Simulation summary

At the DFT (r2SCAN) level, Na5Pr4Ge4O16F (I-4) (remark: signs depend on the cell's orientation) shows a Pockels coefficient (r63) of 0.71 pm/V, a Pockels coefficient (r13) of -0.25 pm/V, a Pockels coefficient (r51) of 0.25 pm/V and a Pockels coefficient (r41) of 0.22 pm/V.